First-principles data

1. Ti$_{2}$Au$_{2}$AlIn [Amm2]: r²SCAN unit cell volume 208.4 Å³, number of atoms in the cell 12
2. SiGe [P3m1]: Tersoff (force field) unit cell volume 170.2 Å³, number of formula units Z 4
3. YRu2Cu2C [P4/mmm]: GGA-PBEsol cell volume V (6 atoms) 84.99 Å³, volume per atom 14.16 Å³
4. La$_{8}$SbAs$_{3}$Te$_{4}$ [R$\bar{3}$m]: r2SCAN+rVV10 conventional cell volume (hexagonal axes, Z = 3) 1547 Å³
5. fcc Ca [Fm-3m]: SevenNet-0 (machine-learned potential) unit cell volume 168.7 Å³, number of atoms in the cell 4
6. In4Ga3P2As5 [R3m]: GGA-PBE cell volume (hexagonal axes, 42 atoms) 1102 Å³
7. Ca$_{4}$Zn$_{3}$Cu$_{3}$Al$_{2}$ [Pm]: PET-MAD-S 1.6 (machine-learned potential) unit cell volume 227.1 Å³, number of atoms in the cell 12, volume per atom 18.93 Å³
8. Ti$_{6}$Pd$_{7}$Al$_{16}$ [Fm$\bar{3}$m]: r2SCAN+rVV10 unit cell volume 1783 Å³, number of atoms in the cell 116